| formula | space group | system | method | result |
|---|---|---|---|---|
| Al3P2As | Imm2, No. 44 | +1% biaxial strain parallel to (100) | r2SCAN | strain-induced change in total energy 2.376 meV atom⁻¹; mean biaxial stress (tension positive) 1.784 GPa |
| Hg2GeSiAs4 | I-4 | (001) surface, ending in 2 As over HgSi and, on the other side, ending in HgGe over 2 As | r²SCAN+rVV10 | mean surface energy γ 0.80 J m-2; isotropic part of the mean tensile surface stress 1.0 N/m |